Cu7Al [Fm-3m]
functional: DFT (r2SCAN)
second-order elastic constant C11: 190 GPa
second-order elastic constant C12: 139 GPa
second-order elastic constant C44: 93.9 GPa

MgZnAl [Pnma]
functional: DFT (r2SCAN)
second-order elastic constant C44: 49.5 GPa
second-order elastic constant C55: 20.4 GPa
second-order elastic constant C66: 29.7 GPa

BaAuZn [P63/mmc]
functional: DFT (r2SCAN)
second-order elastic constant C11: 66.9 GPa
second-order elastic constant C12: 52.0 GPa
second-order elastic constant C13: 31.4 GPa
second-order elastic constant C33: 47.0 GPa
second-order elastic constant C44: 11.7 GPa

La2RuZn [P21/m]
functional: DFT (r2SCAN)
remark: elastically unstable
second-order elastic constant C44: -3.1 GPa
second-order elastic constant C55: 12.8 GPa
second-order elastic constant C66: 5.6 GPa
second-order elastic constant C15: 4.0 GPa
second-order elastic constant C25: -0.4 GPa
second-order elastic constant C35: 1.8 GPa

SnNb5Se8 [C2/m]
functional: DFT (r2SCAN)
second-order elastic constant C46: 7.6 GPa

CaAu [Pnma]
functional: DFT (r2SCAN)
second-order elastic constant C11: 65.3 GPa
second-order elastic constant C12: 45.8 GPa
second-order elastic constant C13: 35.8 GPa
second-order elastic constant C22: 85.0 GPa
second-order elastic constant C23: 47.4 GPa
second-order elastic constant C33: 85.2 GPa

C12H8CuN2O4 [Cc]
functional: r²SCAN+rVV10
second-order elastic constant C46: 13.1 GPa

TaNbSb4 [Cm]
functional: DFT (r2SCAN)
second-order elastic constant C11: 250 GPa
second-order elastic constant C12: 56.0 GPa
second-order elastic constant C13: 45.0 GPa
second-order elastic constant C22: 165 GPa
second-order elastic constant C23: 67.6 GPa
second-order elastic constant C33: 208 GPa

C16H20S2Si2 [P21/c]
functional: r²SCAN+rVV10
second-order elastic constant C46: -0.7 GPa

rocksalt InAs
functional: DFT (r2SCAN)
second-order elastic constant C11: 145 GPa
second-order elastic constant C12: 35.5 GPa
second-order elastic constant C44: 22.7 GPa

Ti4Nb3Pd [Pmmm]
functional: DFT (r2SCAN)
second-order elastic constant C11: 164 GPa
second-order elastic constant C12: 121 GPa
second-order elastic constant C13: 112 GPa
second-order elastic constant C22: 165 GPa
second-order elastic constant C23: 118 GPa
second-order elastic constant C33: 181 GPa

AgAu3Sn3 [R-3]
functional: DFT (r2SCAN)
second-order elastic constant C15: -5.5 GPa

Mo2Rh3Pt3 [Pm]
functional: DFT (r2SCAN)
second-order elastic constant C46: 0.9 GPa

lacunar spinel GeV4S8
functional: r²SCAN+U and PBEsol+U
second-order elastic constant C11: 104 GPa
second-order elastic constant C12: 43.7 GPa
second-order elastic constant C13: 33.4 GPa
second-order elastic constant C22: 106 GPa
second-order elastic constant C23: 35.9 GPa
second-order elastic constant C33: 109 GPa

LaNi2Ir [R-3m]
functional: DFT (r2SCAN)
second-order elastic constant C11: 273 GPa
second-order elastic constant C12: 102 GPa
second-order elastic constant C13: 55.4 GPa
second-order elastic constant C33: 182 GPa
second-order elastic constant C44: 10.0 GPa
second-order elastic constant C14: 4.8 GPa

hexagonal Rb3Sb [P63/mmc]
functional: r²SCAN+rVV10
second-order elastic constant C11: 23.1 GPa
second-order elastic constant C12: 10.6 GPa
second-order elastic constant C13: 3.7 GPa
second-order elastic constant C33: 26.3 GPa
second-order elastic constant C44: 4.0 GPa

LiBr7 [P-1]
functional: r²SCAN+rVV10
second-order elastic constant C44: 3.5 GPa
second-order elastic constant C55: 4.4 GPa
second-order elastic constant C66: 2.8 GPa
second-order elastic constant C14: 0.1 GPa
second-order elastic constant C15: -1.1 GPa
second-order elastic constant C16: -1.0 GPa

C12H18Cd3N12O2S4 [P-1]
functional: r²SCAN+rVV10
second-order elastic constant C11: 49.3 GPa
second-order elastic constant C12: 8.9 GPa
second-order elastic constant C13: 5.3 GPa
second-order elastic constant C22: 17.7 GPa
second-order elastic constant C23: 6.5 GPa
second-order elastic constant C33: 32.1 GPa

SrCa2Si6 [C2/m]
functional: DFT (r2SCAN)
second-order elastic constant C44: 66.0 GPa
second-order elastic constant C55: 47.4 GPa
second-order elastic constant C66: 25.9 GPa
second-order elastic constant C15: 28.5 GPa
second-order elastic constant C25: 2.1 GPa
second-order elastic constant C35: 9.7 GPa

C16H22O2 [P-1]
functional: r²SCAN+rVV10
second-order elastic constant C44: 9.1 GPa
second-order elastic constant C55: 6.5 GPa
second-order elastic constant C66: 5.1 GPa
second-order elastic constant C14: 1.8 GPa
second-order elastic constant C15: 1.4 GPa
second-order elastic constant C16: -2.2 GPa

Ca2HfVO6 [P21/c]
functional: r²SCAN+U
second-order elastic constant C46: 5.8 GPa

K2HfF6 [C2/c]
functional: DFT (r2SCAN)
second-order elastic constant C11: 97.7 GPa
second-order elastic constant C12: 27.1 GPa
second-order elastic constant C13: 31.7 GPa
second-order elastic constant C22: 70.1 GPa
second-order elastic constant C23: 33.2 GPa
second-order elastic constant C33: 94.6 GPa

Mg5Ag5Ga2 [C2/m]
functional: DFT (r2SCAN)
second-order elastic constant C11: 104 GPa
second-order elastic constant C12: 75.0 GPa
second-order elastic constant C13: 21.8 GPa
second-order elastic constant C22: 72.1 GPa
second-order elastic constant C23: 64.1 GPa
second-order elastic constant C33: 117 GPa

Sc4AuC2Bi [P-6m2]
functional: DFT (r2SCAN)
second-order elastic constant C11: 189 GPa
second-order elastic constant C12: 68.8 GPa
second-order elastic constant C13: 65.4 GPa
second-order elastic constant C33: 155 GPa
second-order elastic constant C44: 46.7 GPa